First-principles data

According to MACE-MPA-0 (machine-learned potential), tetragonal NbRb3O8 [I-42m, tetragonal] has a conventional cell volume of 425.4 Å³ and a number of formula units Z of 2.

According to LDA, trigonal Ga3SbAs2 [P3m1, trigonal] has a conventional cell volume (Z = 1) of 144.5 Å³.

According to PBEsol, orthorhombic SnSiO4 [P2221, orthorhombic] has a conventional cell volume of 213.5 Å³ and a number of formula units Z of 2.

At the r2SCAN level, hexagonal Cr4NbTa [P63mc, hexagonal] shows a conventional cell volume of 164.8 Å³ and a number of formula units Z of 2.